Simulation summary

Task: estimate the r2SCAN+rVV10 result for C12H20N2O6 (P-1).
Answer: field gradient Vzz (N) -6.08 ×10²¹ V/m², field gradient's asymmetry (N) 0.31, quadrupole coupling size (N) 3.01 MHz and highest NQR line (N) 2.49 MHz

Q: What does r2SCAN meta-GGA give for Cu4PtMg (F-43m)?
A: The field gradient Vzz (Mg) is 0.00 ×10²¹ V/m², the field gradient Vzz (Pt) is 0.00 ×10²¹ V/m², the field gradient Vzz (Cu) is -2.09 ×10²¹ V/m², the field gradient's asymmetry (Cu) is 0.00, the quadrupole coupling size (Cu) is 11.1 MHz and the highest NQR line (Cu) is 5.57 MHz.

Task: estimate the r2SCAN meta-GGA result for AcZn2VN4 (I-42m).
Answer: field gradient Vzz (Zn) 9.38 ×10²¹ V/m², field gradient's asymmetry (Zn) 0.00, quadrupole coupling size (Zn) 27.7 MHz, highest NQR line (Zn) 8.30 MHz, field gradient Vzz (Ac) 9.70 ×10²¹ V/m² and field gradient's asymmetry (Ac) 0.00

Q: What does r2SCAN meta-GGA give for Ag2Sr4O (I4/mmm)?
A: The field gradient Vzz (Ag) is 4.33 ×10²¹ V/m², the field gradient's asymmetry (Ag) is 0.00, the field gradient Vzz (O) is 3.87 ×10²¹ V/m², the field gradient's asymmetry (O) is 0.00, the quadrupole coupling size (O) is 2.40 MHz and the highest NQR line (O) is 0.719 MHz.